{"compound": "Na2LiRhH4", "space_group": "Cmcm", "method": "r²SCAN", "energy above hull [meV/atom]": 25, "cohesive energy [eV/atom]": 2.68, "density [g/cm³]": 2.76}
{"compound": "Nb2Ru5Ti3", "space_group": "P-1", "system": "niobium-site hafnium (Hf_Nb), 1 in 6", "method": "r²SCAN", "substitution energy [eV]": -1.09}
{"compound": "Ca2MnO6W", "space_group": "R3", "method": "r²SCAN+U", "rms displacement at 298 K (Ca, c) [Å]": 0.100, "rms displacement at 298 K (Ca, perpendicular to c) [Å]": 0.084, "rms displacement at 298 K (Mn, c) [Å]": 0.080, "rms displacement at 298 K (Mn, perpendicular to c) [Å]": 0.074, "rms displacement at 298 K (W, c) [Å]": 0.067, "rms displacement at 298 K (W, perpendicular to c) [Å]": 0.060}
{"compound": "AsBi2Ca6P", "space_group": "P2_1/c", "system": "bismuth antisite on the arsenic site (Bi_As), in the growth that favours it most", "method": "r²SCAN+rVV10 with HSE06 band edges", "formation energy with Fermi level at valence band top (charge +2) [eV]": 0.73, "formation energy with Fermi level at valence band top (charge +1) [eV]": 0.65, "formation energy with Fermi level at valence band top (charge 0) [eV]": 0.77, "formation energy with Fermi level at valence band top (charge -1) [eV]": 2.44, "formation energy with Fermi level at valence band top (charge -2) [eV]": 4.35}
{"compound": "Ta2NiB2", "space_group": "P4/mbm", "method": "r²SCAN", "ratio of the second-greatest to the greatest of the three principal plasma energies": 1, "share of sunlight that a flat surface absorbs [%]": 48, "transmittance of daylight through a film 10 nm thick [%]": 25, "plasmonic quality −ε1/ε2 at 633 nm": 0.00, "reflectance at 633 nm [%]": 48, "contrast of the reflectance between polarisations at 633 nm [points]": 2}
{"compound": "CsGdSeTe", "space_group": "P6_3mc", "method": "r²SCAN+rVV10", "volume [Å³ per atom]": 35.8}
{"compound": "Cu2F2O", "space_group": "Fddd", "method": "r²SCAN+U", "energy above hull [meV/atom]": 70, "density [g/cm³]": 4.14}
{"compound": "AgO6SiTe", "space_group": "C2/c", "method": "r²SCAN", "energy above hull [meV/atom]": 69, "cohesive energy [eV/atom]": 4.40, "density [g/cm³]": 5.84, "formation energy with spin-orbit coupling [eV/atom]": -1.414}